| Compound | Space group | System | Theory | Result |
|---|---|---|---|---|
| TaMnBa2O6 | No. 139 | - | HSE06 | calculated band gap Eg 2.5 eV |
| WMoZrO8 | No. 8 | under an applied pressure of 3 GPa | MGGAC | hole effective mass (harmonic mean over directions) 1.885 m_e |